According to PBE, LaY2NbO7 [Cmcm] (remark: doubtful: it includes the strain energy of another functional's geometry) has a ΔH_mix relative to La3NbO7 (Cmcm) and Y3NbO7 (Cmcm) of -30.10 meV/atom.